First-principles data

CaNi2GeSi (I4mm)
functional: r²SCAN
field gradient Vzz (Si): 3.29 ×10²¹ V/m²
field gradient's asymmetry (Si): 0.00

Ag6Al (R-3)
functional: r²SCAN
field gradient Vzz (Ag): 0.88 ×10²¹ V/m²
field gradient's asymmetry (Ag): 0.51
field gradient Vzz (Al): -0.11 ×10²¹ V/m²
field gradient's asymmetry (Al): 0.00
quadrupole coupling size (Al): 0.377 MHz
highest NQR line (Al): 0.113 MHz

AgTeO2(NO3) (Pbcn)
functional: r²SCAN
field gradient Vzz (Ag): -6.37 ×10²¹ V/m²
field gradient's asymmetry (Ag): 0.52
field gradient Vzz (N): -1.02 ×10²¹ V/m²
field gradient's asymmetry (N): 0.07
quadrupole coupling size (N): 0.506 MHz
highest NQR line (N): 0.389 MHz

Ra3MgNb2O9 (P-3m1)
functional: r²SCAN
field gradient Vzz (Mg): -0.105 ×10²¹ V/m²
field gradient's asymmetry (Mg): 0.00
quadrupole coupling size (Mg): 0.505 MHz
highest NQR line (Mg): 0.151 MHz
field gradient Vzz (Nb): 0.88 ×10²¹ V/m²
field gradient's asymmetry (Nb): 0.00

Sc4PN2 (Cmcm)
functional: r²SCAN
field gradient Vzz (P): -3.71 ×10²¹ V/m²
field gradient Vzz (N): -1.10 ×10²¹ V/m²
quadrupole coupling size (N): 0.543 MHz
highest NQR line (N): 0.441 MHz

Y2Ni3AgSi4 (P-4m2)
functional: r²SCAN
field gradient Vzz (Y): 3.05 ×10²¹ V/m²
field gradient's asymmetry (Y): 0.26
field gradient Vzz (Ag): -0.77 ×10²¹ V/m²
field gradient's asymmetry (Ag): 0.00

SrEuBr2F2 (P4mm)
functional: r2SCAN+rVV10
field gradient Vzz (Sr): 2.54 ×10²¹ V/m²
field gradient's asymmetry (Sr): 0.00
quadrupole coupling size (Sr): 18.7 MHz
highest NQR line (Sr): 3.12 MHz
field gradient Vzz (Eu): 4.97 ×10²¹ V/m²
field gradient's asymmetry (Eu): 0.00

MgNiCu4Zn2 (P4/mmm)
functional: r²SCAN
field gradient Vzz (Mg): 0.21 ×10²¹ V/m²
field gradient's asymmetry (Mg): 0.00
quadrupole coupling size (Mg): 1.01 MHz
highest NQR line (Mg): 0.302 MHz
field gradient Vzz (Ni): -1.60 ×10²¹ V/m²
field gradient's asymmetry (Ni): 0.00

Ta2Co2InSb (I-42d)
functional: r²SCAN
field gradient Vzz (Ta): 4.96 ×10²¹ V/m²
field gradient's asymmetry (Ta): 0.88
quadrupole coupling size (Ta): 380 MHz
highest NQR line (Ta): 74.7 MHz
field gradient Vzz (Co): 1.69 ×10²¹ V/m²
field gradient's asymmetry (Co): 0.82

Fr2SrTa2O7 (I4/mmm)
functional: r²SCAN
field gradient Vzz (Fr): 26.1 ×10²¹ V/m²
field gradient's asymmetry (Fr): 0.00
field gradient Vzz (Sr): 0.27 ×10²¹ V/m²
field gradient's asymmetry (Sr): 0.00
quadrupole coupling size (Sr): 2.01 MHz
highest NQR line (Sr): 0.334 MHz

Hf2Nb2Rh (I4/mmm)
functional: r²SCAN
field gradient Vzz (Hf): -1.88 ×10²¹ V/m²
field gradient's asymmetry (Hf): 0.00
quadrupole coupling size (Hf): 153 MHz
highest NQR line (Hf): 32.9 MHz
field gradient Vzz (Nb): 6.52 ×10²¹ V/m²
field gradient's asymmetry (Nb): 0.00

YAuGa (P63/mmc)
functional: r²SCAN
field gradient Vzz (Y): -0.28 ×10²¹ V/m²
field gradient's asymmetry (Y): 0.00
field gradient Vzz (Ga): 12.5 ×10²¹ V/m²
field gradient's asymmetry (Ga): 0.00
quadrupole coupling size (Ga): 51.8 MHz
highest NQR line (Ga): 25.9 MHz

CrMo2Se2S4 (R3m)
functional: r2SCAN+rVV10
field gradient Vzz (Cr): -3.80 ×10²¹ V/m²
field gradient's asymmetry (Cr): 0.75
quadrupole coupling size (Cr): 13.8 MHz
highest NQR line (Cr): 7.51 MHz

BaSr3Cu (Pm-3m)
functional: r²SCAN
field gradient Vzz (Ba): 0.00 ×10²¹ V/m²
field gradient Vzz (Sr): -5.53 ×10²¹ V/m²
field gradient's asymmetry (Sr): 0.00
quadrupole coupling size (Sr): 40.8 MHz
highest NQR line (Sr): 6.80 MHz
field gradient Vzz (Cu): 0.00 ×10²¹ V/m²

RbK2RhCl6 (Pmmn)
functional: r2SCAN+rVV10
field gradient Vzz (Rb): 2.36 ×10²¹ V/m²
field gradient's asymmetry (Rb): 0.89
quadrupole coupling size (Rb): 7.62 MHz
highest NQR line (Rb): 4.29 MHz
field gradient Vzz (K): 1.10 ×10²¹ V/m²
field gradient's asymmetry (K): 0.73

AgHfSi2O7 (C2)
functional: r²SCAN
field gradient Vzz (Ag): -12.4 ×10²¹ V/m²
field gradient's asymmetry (Ag): 0.19
field gradient Vzz (Hf): 19.6 ×10²¹ V/m²
field gradient's asymmetry (Hf): 0.19
quadrupole coupling size (Hf): 1597 MHz
highest NQR line (Hf): 341 MHz

Zr2TiRh2In3 (Amm2)
functional: r²SCAN
field gradient Vzz (Zr): 7.83 ×10²¹ V/m²
field gradient's asymmetry (Zr): 0.20
quadrupole coupling size (Zr): 33.3 MHz
highest NQR line (Zr): 9.92 MHz
field gradient Vzz (Ti): 3.42 ×10²¹ V/m²
field gradient's asymmetry (Ti): 0.37

PtC10N2H10Cl2 (P-1)
functional: r2SCAN+rVV10
field gradient Vzz (N): -3.47 ×10²¹ V/m²
field gradient's asymmetry (N): 0.09
quadrupole coupling size (N): 1.72 MHz
highest NQR line (N): 1.33 MHz
field gradient Vzz (Cl): 20.7 ×10²¹ V/m²
field gradient's asymmetry (Cl): 0.12

Y3Pd2Ag2 (Cmmm)
functional: r²SCAN
field gradient Vzz (Pd): -12.5 ×10²¹ V/m²
field gradient's asymmetry (Pd): 0.99
quadrupole coupling size (Pd): 200 MHz
highest NQR line (Pd): 53.0 MHz
field gradient Vzz (Ag): -7.42 ×10²¹ V/m²
field gradient's asymmetry (Ag): 0.26

Mg2Pd5ZnB2 (P4/mbm)
functional: r²SCAN
field gradient Vzz (Mg): -0.39 ×10²¹ V/m²
field gradient's asymmetry (Mg): 0.82
quadrupole coupling size (Mg): 1.88 MHz
highest NQR line (Mg): 0.511 MHz
field gradient Vzz (Zn): 1.05 ×10²¹ V/m²
field gradient's asymmetry (Zn): 0.00

AgPbScF6 (P-31c)
functional: r²SCAN
field gradient Vzz (Ag): 3.64 ×10²¹ V/m²
field gradient's asymmetry (Ag): 0.00
field gradient Vzz (Pb): 2.98 ×10²¹ V/m²
field gradient's asymmetry (Pb): 0.00
field gradient Vzz (Sc): 0.55 ×10²¹ V/m²
field gradient's asymmetry (Sc): 0.00

YCu2Si2 (I4/mmm)
functional: r²SCAN
field gradient Vzz (Y): 1.40 ×10²¹ V/m²
field gradient's asymmetry (Y): 0.00
field gradient Vzz (Cu): -1.39 ×10²¹ V/m²
field gradient's asymmetry (Cu): 0.00
quadrupole coupling size (Cu): 7.37 MHz
highest NQR line (Cu): 3.69 MHz

Mg6RhIr (Pmm2)
functional: r²SCAN
field gradient Vzz (Rh): 1.46 ×10²¹ V/m²

Th3AlC3 (P4/mmm)
functional: r²SCAN
field gradient Vzz (Al): -4.56 ×10²¹ V/m²
field gradient's asymmetry (Al): 0.00
quadrupole coupling size (Al): 16.2 MHz
highest NQR line (Al): 4.85 MHz

Sc4SnSe3 (I4/mmm)
functional: r²SCAN
field gradient Vzz (Sn): -0.91 ×10²¹ V/m²
field gradient's asymmetry (Sn): 0.00

CoIr6Ga5 (Immm)
functional: r²SCAN
field gradient Vzz (Co): -0.74 ×10²¹ V/m²
field gradient's asymmetry (Co): 0.44
quadrupole coupling size (Co): 7.56 MHz
highest NQR line (Co): 1.59 MHz

W4Ir5Ga (P4/mmm)
functional: r²SCAN
field gradient Vzz (Ga): -2.81 ×10²¹ V/m²
field gradient's asymmetry (Ga): 0.00
quadrupole coupling size (Ga): 11.6 MHz
highest NQR line (Ga): 5.82 MHz

CaYSi4 (I-4m2)
functional: r²SCAN
field gradient Vzz (Ca): -0.48 ×10²¹ V/m²
field gradient's asymmetry (Ca): 0.00
quadrupole coupling size (Ca): 0.476 MHz
highest NQR line (Ca): 0.102 MHz
field gradient Vzz (Y): -1.91 ×10²¹ V/m²
field gradient's asymmetry (Y): 0.00

ordered Y3SiTe1.5S0.5 (C2/m)
functional: r2SCAN+rVV10
field gradient Vzz (Si): -0.19 ×10²¹ V/m²
field gradient's asymmetry (Si): 1
field gradient Vzz (S): -0.86 ×10²¹ V/m²
field gradient's asymmetry (S): 0.99
quadrupole coupling size (S): 1.44 MHz
highest NQR line (S): 0.826 MHz

K2Ag2ThTe4 (C2/m)
functional: r2SCAN+rVV10
field gradient Vzz (Th): 11.5 ×10²¹ V/m²
field gradient's asymmetry (Th): 0.89
quadrupole coupling size (Th): 867 MHz
highest NQR line (Th): 233 MHz

YFeF6 (R-3)
functional: r2SCAN+U
field gradient Vzz (Y): -0.50 ×10²¹ V/m²
field gradient's asymmetry (Y): 0.00
field gradient Vzz (Fe): -0.22 ×10²¹ V/m²
field gradient's asymmetry (Fe): 0.00
field gradient Vzz (F): 7.64 ×10²¹ V/m²
field gradient's asymmetry (F): 0.09

La4GeBiTe2 (P2/m)
functional: r2SCAN+rVV10
field gradient Vzz (Ge): 1.12 ×10²¹ V/m²
field gradient's asymmetry (Ge): 0.33
quadrupole coupling size (Ge): 5.33 MHz
highest NQR line (Ge): 0.880 MHz
field gradient Vzz (Bi): 5.06 ×10²¹ V/m²
field gradient's asymmetry (Bi): 0.63